According to r2SCAN meta-GGA, B3 La1 Mo1 (space group #11) has a formation energy from the elements of -0.45 eV/atom.

According to PET-OMat-S (machine-learned potential), cobalt monogermanide (space group #216) has a formation energy from the elements of 0.48 eV/atom.

According to r2SCAN meta-GGA, Al2 C3 Th2 (space group #58) has a formation energy from the elements of -0.46 eV/atom.

At the MACE-MPA-0 (machine-learned potential) level, Al1 Ga2 In2 N5 (space group #166) shows a formation energy from the elements of -0.09 eV/atom.

According to r2SCAN meta-GGA, Cs2SrSnGeS4 (space group Cm) has a formation energy from the elements of -1.24 eV/atom.

At the r2SCAN meta-GGA level, B6 Ge3 O17 Rb4 (space group #9) shows a formation energy from the elements of -2.33 eV/atom.

According to r²SCAN+rVV10, Hf1 Pb3 Se6 Tl2 (space group #12) has a formation energy from the elements of -0.81 eV/atom.

According to HSE06 hybrid DFT, O6 Ti3 Y1 (space group #146) has a formation energy from the elements of -3.09 eV/atom.

At the r²SCAN+rVV10 level, Cd6 Hf1 O8 (space group #225) shows a formation energy from the elements of -1.74 eV/atom.

At the DFT-LDA level, C4 O1 Sn5 (space group #166) (remark: doubtful: it includes the strain energy of another functional's geometry) shows a formation energy from the elements of 0.74 eV/atom.

At the r2SCAN meta-GGA level, Ni7 P5 Si2 (space group #60) shows a formation energy from the elements of -0.43 eV/atom.

According to r²SCAN+U+rVV10, Br6 Cu2 Rh1 (space group #12) has a formation energy from the elements of -0.49 eV/atom.